Computed values

[r2SCAN meta-GGA] orthorhombic Ba₂CaN₄W [Pmmn]: abs(CQ) for Ca = 3.62 MHz, highest Ca NQR frequency = 0.768 MHz, EFG tensor eigenvalue Vzz for W = -16.2 ×10²¹ V/m², asymmetry parameter η of the W EFG tensor = 0.22
[r2SCAN meta-GGA] orthorhombic AgCuO₄Pd [Imma], (001) biaxial strain, ε = +1%: volume per atom = 11.9 A^3/atom
[DFT (PBEsol)] hexagonal C₂SiSnTi₄ [P-6m2]: elastic modulus C33 = 307.5 GPa, elastic modulus C44 = 126.5 GPa, polycrystalline Poisson's ratio ν (Hill average) = 0.211, longitudinal sound speed in the polycrystalline material = 7.549 km s⁻¹, transverse elastic wave velocity in the polycrystal = 4.567 km s⁻¹, θD from elastic constants = 630.3 K
[r2SCAN meta-GGA] tetragonal AuGa₃Mg₄ [P4/mmm]: volume-normalized absorption cross section of a small nanosphere in water (400–700 nm) = 14 μm²/μm³, volume-normalized absorption cross section of a small nanosphere in water (700–1350 nm) = 0.75 μm²/μm³
[r2SCAN+rVV10] monoclinic C₁₀H₈N₂O₈ [P2₁/c]: energy separation between the two highest valence bands = 0.00 eV
[r2SCAN with HSE06 band edges] trigonal MgN₂Zn₂ [P-3m1], H interstitial: (0/+1) level relative to the valence band maximum = 1.45 eV, (0/+1) level's depth below the conduction band minimum = 0.00 eV
[r2SCAN+rVV10] amorphous In82Si18 oxide (remark: a learned potential made the glass): harmonic lattice specific heat CV at 500 K = 0.459 J g⁻¹ K⁻¹, harmonic lattice specific heat CV at 600 K = 0.475 J g⁻¹ K⁻¹
[HSE06 hybrid DFT] CaNi2(PO4)2 [C2/c]: max abs(m) in Ni atomic spheres = 1.73 μ_B
[HSE12] RbCuCoTe2 [I-4m2]: net magnetic moment μ = 0.60 Bohr magnetons per atom
[DFT (PBEsol)] tetragonal Np₂Rh₂Sn [P4/mbm]: net magnetic moment μ = 1.29 Bohr magnetons per atom
[r2SCAN meta-GGA] BaAg2O4 [I41/a]: second-order elastic constant C16 = 14.3 GPa
[r2SCAN meta-GGA] tetragonal B₄BaCo₄ [P4₂/n]: second-order elastic constant C16 = 21.3 GPa
[r2SCAN with HSE06 band edges] CuS₂ on GaN(10-10) (remark: this method failed its lab check): Schottky barrier to the conduction band = 1.13 eV, Schottky barrier to the valence band = 2.02 eV
[r2SCAN meta-GGA] tetragonal CuLa₂Pd₄Sn₃ [P-4m2]: n(Cu 3d) per atom summed over filled states = 9.8, occupied Cu 3d band center relative to the Fermi level = -2.36 eV, n(Sn 5s) per atom summed over filled states = 1.4, occupied Sn 5s band center relative to the Fermi level = -7.71 eV, n(Sn 5p) per atom summed over filled states = 2.8, occupied Sn 5p band center relative to the Fermi level = -2.71 eV
[HISS] triclinic Bi₂CdN₈P₂Zn₃ [P1] (remark: doubtful): hole effective mass mh* harmonically averaged over directions = 0.521 m_0
[r2SCAN+U] triclinic Fe₃La₄NiO₁₂ [P-1]: K0 = 167 GPa
[r2SCAN+D3(BJ)] In2Ga2Te5Se [Cm]: calculated density = 5.787 g/cm³, mean nearest-neighbour (NN) spacing = 2.639 Å, a = 21.73 Å, lattice parameter b = 4.157 Å, c-axis length = 6.917 Å, conventional unit cell angle β = 94.00 degrees
[r2SCAN meta-GGA] Y2CoRhB2N2 [P-4m2]: real dielectric function ε1(633 nm) = 1.4, imaginary part of the relative permittivity at 633 nm = 10
[r2SCAN+rVV10] Ba2ScAlTe5 [Cmc21]: second-order elastic constant C11 = 73.8 GPa, second-order elastic constant C12 = 19.3 GPa, second-order elastic constant C13 = 26.5 GPa, second-order elastic constant C22 = 42.8 GPa, second-order elastic constant C23 = 26.4 GPa, second-order elastic constant C33 = 46.6 GPa
[DFT (PBEsol)] cubic Ge₃P₄ [P-43m], at the lattice parameters of Si₃P₄: density of states N(E) averaged over approximately EF ± 0.2 eV = 0.129 states/eV per atom
[r2SCAN meta-GGA] tetragonal RbS₄Y [P4/nbm]: dE_g/dP = -9.1 meV/GPa, calculated bandgap volume deformation potential αV = 0.40 eV, calculated dE_g^dir/d ln V = 1.03 eV, bulk modulus under hydrostatic loading = 43.6 GPa
[r2SCAN+U+rVV10] monoclinic CuFHO [P2₁/c]: energy above the ground-state hull = 0.0 meV per atom, calculated density = 4.30 g/cm³
[r2SCAN meta-GGA] orthorhombic IrMg₈Sn₂ [Immm]: second-order elastic constant C11 = 94.6 GPa, second-order elastic constant C12 = 49.1 GPa, second-order elastic constant C13 = 28.0 GPa, second-order elastic constant C22 = 67.7 GPa, second-order elastic constant C23 = 39.1 GPa, second-order elastic constant C33 = 82.3 GPa
[r2SCAN+U] tetragonal CoO₄Zn₂ [P4₁22]: Co–O nearest-neighbor distance = 1.87 Å, Zn–O nearest-neighbor distance = 1.96 Å